DFT results

## SnRu2Se4 (P2_1)
r2SCAN+rVV10 results
D_calc: 7.86 g/cc
formation energy ΔEcp relative to the most competing phases: 84 meV/atom
cohesive energy: 4.37 eV per atom
D(EF): 0.11 per eV per atom

## amorphous Sb36Ge28S19Te17
r2SCAN+rVV10 results
remark: a learned potential made the glass
material density: 5.22 g/cc

## BaIn6 (P4/nbm)
r²SCAN results
D_calc: 6.56 g/cc

## Fe5Ni3 (Cmmm)
r²SCAN results
D_calc: 8.30 g/cc
formation energy ΔEcp relative to the most competing phases: 44 meV/atom
cohesive energy: 4.69 eV per atom
D(EF): 0.55 per eV per atom

## KNi2Ga4 (P4/mmm)
r²SCAN results
D_calc: 5.34 g/cc
cohesive energy: 3.21 eV per atom
D(EF): 0.503 per eV per atom

## YCo5 (P6/mmm)
r²SCAN results
D_calc: 7.71 g/cc
formation energy ΔEcp relative to the most competing phases: 24 meV/atom
cohesive energy: 4.70 eV per atom
observed: density = 7.6 g/cm³ (X-ray density)

## Ni3AuIn8 (Ibam)
r²SCAN results
D_calc: 9.276 g/cc
average nearest-neighbor distance: 2.701 angstrom
lattice parameter a: 9.312 angstrom
cell parameter along the b axis: 10.72 angstrom
c: 9.262 angstrom
mean bond length at the Ni site for 10-fold coordination: 2.748 angstrom

## NaMg3Ga8 (P3m1)
r²SCAN results
D_calc: 4.83 g/cc
formation energy ΔEcp relative to the most competing phases: 106 meV/atom
cohesive energy: 2.48 eV per atom
D(EF): 0.37 per eV per atom